Computed values

| Formula | Functional | Remark | Average nearest-neighbor bond length [angstrom] | ΔEf [eV/atom] |
|---|---|---|---|---|
| amorphous Si55K30B15 oxide | r2SCAN+rVV10 | a learned potential made the glass | 2.141 | -2.77 |